Computed values

Formula, Symmetry, Theory, BSE absorption cross-section at the first O K-edge peak [Mb]
tetragonal BeZnO2, "I-42d, No. 122", the Bethe-Salpeter equation for an X-ray absorption spectrum (on r2SCAN's bands), 1.46